Simulation summary

[r²SCAN] As1 Co1 V1 (Pnma, #62), 600 K: phonon thermal conductivity in the a direction inside one 100 nm grain = 5.2 W/m-K, lattice thermal conductivity along the b axis within a single 100 nm grain = 5.7 W/m-K, lattice thermal conductivity κL of an individual 100 nm crystallite along the c axis = 5.8 W/m-K
[r²SCAN] Ir2 Sn1 Sr2 (C2/c, #15): imaginary part of the interband dielectric function at 3 eV = 12, imaginary part of the interband dielectric function at 5 eV = 5.3
[HSE06+SOC] KZnAs (P63/mmc), electrons: (PF/τ)_max (300 K) = 1.5 ×10¹⁰ W/(m K² s), (PF/τ)_max (600 K) = 8.6 ×10¹⁰ W/(m K² s), (PF/τ)_max (900 K) = 27 ×10¹⁰ W/(m K² s)
[r2SCAN+rVV10] Fm-3m Pt(110) on Cmcm DyCl3(010): shortest nearest-neighbour distance across the interface = 2.41 angstrom, interface dipole Δ = 1.06 eV
[r²SCAN] SrAl4O7 (strontium dialuminate) (C2/c, #15): lowest zone-centre optic mode frequency (negative when imaginary) = 100.1 cm-1, mean clamped-ion dielectric constant = 2.658, static refractive index n(0) averaged over directions = 1.630 [lab value: refractive index = 1.614 (at 589 nm, least principal value)]
[r2SCAN shifted to the HSE06 gap] ordered NaNbSe1.5S0.5 (P3m1, #156): calculated onset–gap separation (E_onset − E_gap) = 0.51 eV, lowest photon energy with direct absorption coefficient α_dir ≥ 10 μm⁻¹ = 1.65 eV, direct optical absorption coefficient α at λ = 589 nm = 37 per μm, limiting efficiency of a 0.5-micrometre-thick solar cell based on the direct absorption spectrum = 18.7 %
[r2SCAN+rVV10] Au1 I3 K1 (P2_1/c, #14): ΔE(VB1–VB2) = 0.00 eV
[r²SCAN] Pb3Bi2O8 (C2/m): ΔEf = -1.1 eV per atom
[r2SCAN+rVV10] Al1 Sb2 Y6 (P-62m, #189): ωp = 1.63 eV, Fermi-surface rms average of vF = 1.96 ×10⁵ m/s, ρ0 × λ = 43.8 ×10⁻¹⁶ Ω m², minimum plasma energy ħω_p = 1.29 eV, plasma frequency along the direction where it is highest = 2.15 eV, resistivity × MFP along the best axis = 29.2 ×10⁻¹⁶ Ω m²
[r2SCAN with HSE06 band edges] As2 Be1 (C2/c, #15), C at the As position, 8f site at (0.17, 0.06, 0.93), most favorable growth conditions for the defect: formation energy in the 0 charge state with the Fermi level at the valence band maximum = 2.66 eV, formation energy in the -1 charge state with the Fermi level at the valence band maximum = 2.69 eV
[r2SCAN+U] Ca2YbCu2O4Cl2 (I4/mmm): absolute local spin moment on Yb including SOC = 0.54 μ_B, absolute local spin moment on Cu including SOC = 0.35 μ_B
[r²SCAN] Au6 Ca1 Y5 (Cmmm, #65): number of 4d electrons per yttrium atom in filled states = 2.2, mean energy of the filled yttrium 4d states measured from the Fermi level = -2.60 eV, number of 5d electrons per gold atom in filled states = 9.6, mean energy of the filled gold 5d states measured from the Fermi level = -5.00 eV